{"compound": "L12 Fe₃Pt", "method": "EAM (force field)", "cell volume [Å³]": 47.73, "number of atoms in the cell": 4}
{"compound": "Cl₄CuSr", "space_group": "I4/mcm, tetragonal", "method": "HSE06", "remark": "not the ground state", "cell volume (Z = 4) [Å³]": 608.4}
{"compound": "AgCu₂S₄Sb", "space_group": "I-42m, tetragonal", "method": "r2SCAN", "cell volume (Z = 2) [Å³]": 333.3}
{"compound": "Cd₂O₇Rb₂Si₂", "space_group": "P-31m, trigonal", "method": "r2SCAN", "cell volume [Å³]": 175.5, "number of atoms in the cell": 13, "volume per atom [Å³]": 13.50}
{"compound": "Ba₄O₁₂Sn₃Ti", "space_group": "Im-3m, cubic", "method": "MACE-MPA-0 (machine-learned potential)", "cell volume [Å³]": 569.0, "number of atoms in the cell": 40}
{"compound": "InSbSeTe2", "space_group": "R3m", "method": "PET-MAD-S 1.6+D3(BJ) (machine-learned potential)", "cell volume (hexagonal axes) [Å³]": 446.1, "number of formula units Z": 3}
{"compound": "B₂CoFe₃", "space_group": "Fmm2, orthorhombic", "method": "HSE06", "cell volume (Z = 4) [Å³]": 225.8}
{"compound": "AgAlCu", "space_group": "P3m1, trigonal", "method": "CHGNet 0.3.0 (machine-learned potential)", "cell volume [Å³]": 45.86, "number of atoms in the cell": 3}
{"compound": "GeSnO4", "space_group": "Cmmm", "method": "PBEsol", "cell volume [Å³]": 129.5, "number of formula units Z": 2}
{"compound": "AuV", "space_group": "P2₁/m, monoclinic", "method": "WC", "cell volume (Z = 2) [Å³]": 61.35}
{"compound": "BClS", "space_group": "P2₁/m, monoclinic", "method": "PET-MAD-S 1.6+D3(BJ) (machine-learned potential)", "cell volume (6 atoms) [Å³]": 113.4, "volume per atom [Å³]": 18.89}
{"compound": "AlGa3O6", "space_group": "R3", "method": "GFN1-xTB (tight binding)", "cell volume (hexagonal axes) [Å³]": 309.9, "number of formula units Z": 3}